Simulation summary

HSE06+D3 run on LiSbS in P4/nmm, #129 finished: total magnetic moment = 0.00 μB per formula unit
r2SCAN+U run on ScAl3Mo4O12 in R-3 finished: total magnetic moment = 0.00 μB per formula unit
r²SCAN run on Sr4Cu3Mn2O4S4 in Ibam, #72 finished: total magnetic moment = 0.00 μB per formula unit
GGA-PBEsol run on tetragonal silicon disulfide in I-42d, #122 finished: total magnetic moment = 0.00 μB per formula unit
GGA-PBEsol run on CuCr2S2Te2 in Cm, #8 (remark: another spin order may be lower) finished: total magnetic moment = 5.15 μB per formula unit
r²SCAN run on MoZrTi2O8 in P422, #89 (remark: another spin order may be lower) finished: total magnetic moment = 2.00 μB per formula unit
r²SCAN run on Li4CoNiN2 in P6/mmm, #191 finished: total magnetic moment = 0.00 μB per formula unit
r²SCAN run on GdCuS2 in P2_1/c, #14 (remark: the magnetic order is undecided) finished: total magnetic moment = 0.00 μB per formula unit
GGA-PBEsol run on Ca5CrSe6 in C2/m, #12 (remark: another spin order may be lower) finished: total magnetic moment = 4.00 μB per formula unit
OFR2 run on VCr in Fd-3m, #227 finished: total magnetic moment = 0.00 μB per formula unit
r²SCAN run on SrIn2P2 in P6_3/mmc, #194 finished: total magnetic moment = 0.00 μB per formula unit
r2SCANh run on Ca15ScSbO3(SeO3)15 in P1, #1 finished: total magnetic moment = 0.00 μB per formula unit
r²SCAN run on NaNb2O4 in Pmmn, #59 finished: total magnetic moment = 0.00 μB per formula unit
r²SCAN run on Ti2Be3Zn in R-3m finished: total magnetic moment = 2.55 μB per formula unit
MS2 run on AlB2-type manganese diboride in P6/mmm, #191 (remark: in its own antiferromagnetic order) finished: total magnetic moment = 0.00 μB per formula unit
r²SCAN run on Ca6RuGa2 in P-62m, #189 finished: total magnetic moment = 0.30 μB per formula unit